Computed values

[DFT (PBEsol)] LaY2Fe9 (R-3m): total magnetization = 15.45 μB per formula unit
[PBEsol+SOC] CrIr3 (R-3m) (remark: another spin order may be lower): total magnetization = 1.12 μB per formula unit
[r²SCAN+rVV10] Fe3S4 (C2/m): total magnetization = 2.60 μB per formula unit
[r²SCAN+D3] α-V2O5 (Pmmn): total magnetization = 0.00 μB per formula unit
[hybrid DFT (HSE06)] Sr3Al2O6 (C2/c): total magnetization = 0.00 μB per formula unit
[r²SCAN+rVV10] LiZnSb (F-43m): total magnetization = 0.00 μB per formula unit
[r²SCAN+rVV10] Dy2CdO2(BH4)2Br2 (P-3) (remark: 4f moments left out): total magnetization = 0.00 μB per formula unit
[r²SCAN+rVV10] CsPbClF2 (I4mm): total magnetization = 0.00 μB per formula unit
[r²SCAN+rVV10] NH4B5O8·4H2O (I-4): total magnetization = 0.00 μB per formula unit
[DFT (PBEsol)] Ti2Co3Cu (R-3m) (remark: another spin order may be lower): total magnetization = 1.10 μB per formula unit
[DFT (r2SCAN)] Fe11Co3Rh2 (Pm-3m): total magnetization = 37.96 μB per formula unit
[DFT (r2SCAN)] Y2PtSi2 (C2/m): total magnetization = 0.5 μB per formula unit